{"formula": "MnZn2", "sg": "I41/amd", "xc": "DFT (r2SCAN)", "magnetic moment [Bohr magnetons per atom]": 0.00}